[rigid-ion Morse (force field)] Mg₃ZnO₄ (P2₁/m): conventional cell volume = 150.5 Å³, number of formula units Z = 2
[r2SCAN-L] Co (Pm3̄n): unit cell volume (8 atoms) = 87.11 Å³, volume per atom = 10.89 Å³
[PBEsol] Ga5N2Sb3 (R3m): unit cell volume (hexagonal axes) = 634.4 Å³, number of formula units Z = 3
[r2SCAN+rVV10] Bi(HSeO₃)(SeO₃) (Cc): cell volume V (40 atoms) = 576.8 Å³
[r²SCAN] Zr₃SiO₈ (I4̄2m): unit-cell volume = 257.8 Å³, number of atoms in the cell = 24
[PET-OMat-S (machine-learned potential)] Ti₂NbSn (Cmcm): unit-cell volume = 290.8 Å³, number of formula units Z = 4
[SevenNet-l3i5 (machine-learned potential)] HgGeTeO₆ (P312): unit-cell volume = 116.9 Å³, number of atoms in the cell = 9
[PET-OMat-S (machine-learned potential)] NaICl₂ (P6₃/mmc): cell volume = 272.6 Å³, number of formula units Z = 2, volume per atom = 34.07 Å³